Calculated properties

Formula & Symmetry & Functional & Mass density [g cm⁻³] & Formation energy with respect to competing phases [meV atom⁻¹] & Atomization energy per atom [eV/atom] \\
\hline
hexagonal Cl1 S1 Sc1 & P6$_{3}$mc & DFT (PBE) & 2.29 & 51 & 4.86 \\